DFT results

Within a dielectric-dependent hybrid + SOC, the KTaO$_3$/La$_{0.5}$Bi$_{0.5}$ScO$_3$ heterojunction on a (001) KTaO$_3$ substrate (remark: this method failed a lab check: barrier for electrons) is found to have an electron barrier from the first layer into the second of 1.003 eV.
Sb$_3$AsTe$_3$ (No. 166) was studied in r²SCAN+D4, where its shear modulus equals 20 GPa and its Young's modulus equals 51 GPa.